Simulation summary

Q: What does PBEsol+DMFT at 600 K with a fixed double counting, paramagnetic give for hexagonal titanium aluminum carbide (TiAl3C3) (space group P6_3/mmc)?
A: The DMFT gap in the paramagnetic phase is 0.0 eV, the mass enhancement m*/m from DFT+DMFT is 1.20, the Sommerfeld constant per formula unit calculated within DMFT is 4.1 mJ/(mol K²), the instantaneous on-site magnetic moment m_inst (DMFT) is 1.554 Bohr magnetons and the long-lived local magnetic moment (DMFT) is 0.16 Bohr magnetons.

Q: What does HSE give for Sc2SbBi (space group P63/mmc) (+1% biaxial strain in the (0001) plane)?
A: The softest optical mode frequency at q = 0 (negative if unstable) is 57.18 cm-1.

Task: estimate the r²SCAN result for tetragonal AsGdOZn (space group P4/nmm).
Answer: Pugh's ratio B/G 1.99, longitudinal elastic wave velocity (vl) 4.27 km s⁻¹, transverse elastic wave velocity vt 2.34 km s⁻¹, Debye velocity 2.61 km s⁻¹, Debye temperature 299 K and κ_min 0.74 W/m·K

Task: estimate the r²SCAN result for orthorhombic TiAgAu4 intermetallic (space group Pmmm).
Answer: magnetization M 0.2 μB/atom

Task: estimate the r²SCAN result for the (0001) trigonal In6O7Si2 surface (space group P-3).
Answer: γ_surf 0.3 J/m2

Task: estimate the LAK result for the (010) face of orthorhombic magnesium zinc sulfide (MgZn2S3) (space group Imm2) (17.4-Å-thick slab).
Answer: calculated energy band gap 3.5 eV

Task: estimate the optB86b-vdW result for monoclinic strontium calcium platinum oxide (SrCaPt2O6) (space group C2/m) (remark: doubtful: it includes the strain energy of another functional's geometry).
Answer: enthalpy of formation -1.8 eV atom⁻¹

Q: What does r²SCAN give for tetragonal ordered Ba0.8Sr0.2Au (space group P4/mmm)?
A: The N_5d(EF) of Ba in states/(eV·Ba atom) is 1.07, the N_4d(EF) of Sr in states/(eV·Sr atom) is 0.79 and the N_5d(EF) of Au in states/(eV·Au atom) is 0.054.

Task: estimate the r²SCAN result for Sc8RuCu2 (space group C2/m).
Answer: R(450 nm) 48 %, R(550 nm) 49 %, R(633 nm) 52 % and R(650 nm) 51 %

Task: estimate the AM05 result for rhombohedral sodium barium arsenide (Na4BaAs2) (space group R-3m).
Answer: cell volume per atom 27 Å3/atom

Q: What does r²SCAN give for ZrCo4Ni (space group F-43m)?
A: The magnetisation μ0M is 1.01 T and the Fermi-level spin polarization is -67 %.

Q: What does r²SCAN give for BaAu2Sn2 (space group P4/nmm)?
A: The lightness (L*) is 77, the CIELAB a* is 3, the b* (CIELAB color) is 2 and the C* value in CIELAB color space is 3.